Computed values

Within r2SCAN meta-GGA, Ag8As (I4/mmm) is found to have an E above hull of 47 meV/atom, an atomisation energy per atom of 2.82 eV/atom, a density of states at the Fermi energy of 0.28 per eV per atom, a bare linear specific-heat coefficient γ_b of 5.85 mJ/(mol K²) and a density of 9.91 g/cc.
V2ZnO4 (I4_1/a) was studied in r2SCAN+U, where its C_v(50 K) equals 11.9 J/(mol K), its C_v(100 K) equals 42.7 J/(mol K), its C_v(200 K) equals 99.4 J/(mol K), its C_v(298 K) equals 130.9 J/(mol K), its C_v(600 K) equals 161.7 J/(mol K) and its C_v(1000 K) equals 169.4 J/(mol K).
InHgCl (I4/mmm) was studied in r2SCAN+rVV10, where its E above hull equals 33 meV/atom, its atomisation energy per atom equals 2.21 eV/atom, its density of states at the Fermi energy equals 0.07 per eV per atom, its bare linear specific-heat coefficient γ_b equals 0.48 mJ/(mol K²), its density equals 7.07 g/cc and its DFT+SOC formation energy equals -0.632 eV/atom.
Within r2SCAN meta-GGA, GaZnCoMn (I-42m) is found to have an E above hull of 77 meV/atom, an atomisation energy per atom of 3.19 eV/atom, a density of states at the Fermi energy of 0.35 per eV per atom, a bare linear specific-heat coefficient γ_b of 3.32 mJ/(mol K²) and a density of 8.05 g/cc.
GaTi5Ge3 (P6_3/mcm) was studied in r2SCAN meta-GGA, where its E above hull equals 18 meV/atom, its atomisation energy per atom equals 4.89 eV/atom, its density of states at the Fermi energy equals 0.60 per eV per atom, its bare linear specific-heat coefficient γ_b equals 12.78 mJ/(mol K²) and its density equals 6.23 g/cc.
CdCu2GeTe2Se2 (C2) was studied in r2SCAN+rVV10, where its vibrational entropy at 50 K equals 54.4 J/(mol K), its vibrational entropy at 100 K equals 132.8 J/(mol K), its vibrational entropy at 200 K equals 248.0 J/(mol K), its vibrational entropy at 298 K equals 323.2 J/(mol K), its vibrational entropy at 600 K equals 459.2 J/(mol K) and its vibrational entropy at 1000 K equals 560.8 J/(mol K).
Within r2SCAN meta-GGA, Pt3Ni2 (P-1) is found to have an E above hull of 40 meV/atom, an atomisation energy per atom of 5.36 eV/atom, a density of states at the Fermi energy of 0.83 per eV per atom, a bare linear specific-heat coefficient γ_b of 9.85 mJ/(mol K²), a density of 17.03 g/cc and a DFT+SOC formation energy of -0.079 eV/atom.
Sr2WN3 (P-1) was studied in r2SCAN meta-GGA, where its C_v(50 K) equals 32.4 J/(mol K), its C_v(100 K) equals 69.6 J/(mol K), its C_v(200 K) equals 104.4 J/(mol K), its C_v(298 K) equals 121.2 J/(mol K), its C_v(600 K) equals 139.8 J/(mol K) and its C_v(1000 K) equals 145.8 J/(mol K).